Simulation summary

- Ag2 Cd1 Si1 Te4 (space group I-42m): r2SCAN formation energy per atom -0.22 eV per atom
- Mg14FeAlO16 (space group Pmmm): r2SCAN+U conduction-band density-of-states effective mass 0.37 m_0, effective conduction band density of states (300 K) 5.7e+18 cm⁻³, energy separation to the next conduction band of the same spin 2.33 eV, hole mass 6.0 m_0, m*_DOS,h 8.5 m_0, effective density of states for holes at T = 300 K 6.2e+20 cm⁻³